PBEsol gives Ge2 Rh1 (Pnnm, no. 58) a volume of the unit cell of 99.77 Å³ and a number of atoms in the cell of 6. r2SCAN gives Bi1 Cd2 O6 P1 (Cmc21, no. 36) a volume of the unit cell of 543.6 Å³ and a number of formula units Z of 4.